First-principles data

r²SCAN+rVV10 gives the (110) surface of Hg2CdS3 in Cmc21 (ending in HgCdS2 over Hg2S2, from the bulk band edges) a surface ionization energy of 5.77 eV.
r²SCAN gives the Pd-Ga-Sn compound Pd₄GaSn in Pmn2₁ an energy of formation of -0.59 eV per atom.